Within r²SCAN with HSE06 band edges, Al-site Ni (NiAl) in ordered AgAlTe0.5S1.5 (C2) (in the growth that favours it most) (remark: further charges may be stable) is found to have a defect formation energy with EF halfway between the VBM and CBM of 1.08 eV.

Within r²SCAN with HSE06 band edges, an Al-site vacancy (VAl) in sillimanite (Al2SiO5) (site 4a at 0 0 0, in the growth that favours it most) is found to have a defect formation energy with EF halfway between the VBM and CBM of 3.65 eV.

A Cs self-interstitial (Cs_{i}) in β-Cs2I4O11 (in equilibrium with the phases into which the crystal would decompose) was studied in r²SCAN with HSE06 band edges (remark: further charges may be stable), where its defect formation energy with EF halfway between the VBM and CBM equals 2.78 eV.

A N self-interstitial (N_{i}) in HfBaN2 (P4/nmm) (in the growth that favours it most) was studied in r²SCAN with HSE06 band edges (remark: further charges may be stable), where its defect formation energy with EF halfway between the VBM and CBM equals 2.58 eV.

Within r²SCAN with HSE06 band edges, Ga-site Pb (PbGa) in GaAs (in the growth that favours it most) is found to have a defect formation energy with EF halfway between the VBM and CBM of 0.97 eV.

Within r²SCAN with HSE06 band edges, Cd vacancy in Ag2CdSiSe2S2 (C2) (in the growth that favours it most) is found to have a defect formation energy with EF halfway between the VBM and CBM of 0.81 eV.

Pb vacancy in PbUO4 (Pbcm) (in the growth that favours it most) was studied in r²SCAN with HSE06 band edges (remark: further charges may be stable), where its defect formation energy with EF halfway between the VBM and CBM equals 0.87 eV.

Interstitial O in tetragonal SrHfO3 (I4/mcm) (in the growth that favours it most) was studied in r²SCAN with HSE06 band edges (remark: further charges may be stable; The perfect crystal gains by a distortion that a defect or a carrier set off in another calculation, so it is probably unstable at 0 K, and these numbers are for the undistorted form), where its defect formation energy with EF halfway between the VBM and CBM equals 1.32 eV.